Calculated properties

Formula	Space group	Method	n_max − n_min	Optical refractive index	lab value
monoclinic HBO2	C2	r²SCAN, of the electrons alone, at long wavelengths	0.081	1.651	HBO2 (phase not stated): refractive index 1.62 (at 589 nm)